[OFR2] Ta5Mo3 [Pmm2]: unit cell volume = 134.2 Å³, number of atoms in the cell = 8, volume per atom = 16.78 Å³
[MACE-MPA-0 (machine-learned potential)] YBiH2O4 [Pm]: unit cell volume = 97.68 Å³, number of formula units Z = 1
[PET-MAD-S 1.6 (machine-learned potential)] NaPb [P4/mmm]: unit cell volume = 55.36 Å³, number of atoms in the cell = 2
[DFT (r2SCAN)] LiLa2O3H [Immm]: unit cell volume = 173.7 Å³, number of formula units Z = 2
[r2SCAN+U] Mn3O5 [P-1, triclinic]: unit cell volume (Z = 4) = 343.4 Å³
[DFT (PBEsol)] NaMgBO3 [P-1]: unit cell volume (Z = 2) = 127.2 Å³, volume per atom = 10.60 Å³
[r2SCAN+rVV10] NaCl-type GaN: unit cell volume = 74.60 Å³, number of formula units Z = 4
[hybrid DFT (HSE06)] Sc5FePo6 [P-31m, trigonal] (remark: not the ground state): unit cell volume = 333.1 Å³, number of atoms in the cell = 12
[DFT-LDA] NbMoOsPt [Pmm2, orthorhombic]: unit cell volume (Z = 1) = 59.96 Å³
[DFT (r2SCAN)] YTi2CoIr [I4mm, tetragonal]: unit cell volume = 178.9 Å³, number of formula units Z = 2
[PET-OMat-S (machine-learned potential)] Mo3MnIr4 [Cmmm]: unit cell volume (16 atoms) = 232.4 Å³, volume per atom = 14.53 Å³
[r2SCAN+rVV10] Cs2MgGeTe4 [I-42m, tetragonal]: unit cell volume (16 atoms) = 601.4 Å³, volume per atom = 37.59 Å³
[mBEEF] MgSnC2N4 [R-3m]: unit cell volume (hexagonal axes, Z = 3) = 323.2 Å³
[r2SCAN+rVV10] NaTl2YCl6 [Fm-3m, cubic]: unit cell volume = 1139 Å³, number of atoms in the cell = 40, volume per atom = 28.48 Å³
[r2SCAN+rVV10] CoInIrS4 [C2/m, monoclinic]: unit cell volume = 2110 Å³, number of atoms in the cell = 112
[hybrid DFT (HSE06)] Li5BiO5 [P-1, triclinic]: unit cell volume = 228.8 Å³, number of atoms in the cell = 22
[MACE-MPA-0 (machine-learned potential)] Y2Mn2Ga2B [C2/m]: unit cell volume = 249.1 Å³, number of atoms in the cell = 14
[DFT (PBEsol)] Sc5P4Se [I4/m, tetragonal]: unit cell volume = 368.5 Å³, number of formula units Z = 2, volume per atom = 18.42 Å³
[EAM (force field)] Fe2PtNi5 [P4/mmm, tetragonal]: unit cell volume = 90.49 Å³, number of formula units Z = 1
[rev-vdW-DF2] Tl2CaSe2 [P-3m1, trigonal]: unit cell volume = 152.8 Å³, number of atoms in the cell = 5
[PET-MAD-S 1.6 (machine-learned potential)] Sr6Pt2Au [P-31m, trigonal]: unit cell volume (Z = 1) = 352.5 Å³
[PET-OMAD-S (machine-learned potential)] TaWMo10 [I4/mmm]: unit cell volume = 372.5 Å³, number of formula units Z = 2
[DFT (r2SCAN)] PtCuGa [P63/mmc, hexagonal]: unit cell volume = 81.83 Å³, number of atoms in the cell = 6, volume per atom = 13.64 Å³
[MACE-MPA-0 (machine-learned potential)] Ge3Sn3C2 [R3m, rhombohedral]: unit cell volume (hexagonal axes) = 491.0 Å³, number of formula units Z = 3, volume per atom = 20.46 Å³